Compound & Space group & Theory & Shear modulus [GPa] & Young's modulus of elasticity [GPa] & Transverse contraction ratio & Density ρ [g/cc] & Modulus of hydrostatic compression [GPa] & Universal anisotropy index A^U \\
\hline
Sr3Pd7Al2 & R-3m & DFT (r2SCAN) & 36.6 & 96.7 & 0.32 & 7.53 & 90.6 & 0.37 \\